According to r²SCAN+U, SrMnCl$_5$ (space group Pmmm) has a total spin moment per formula unit of 0.00 μB.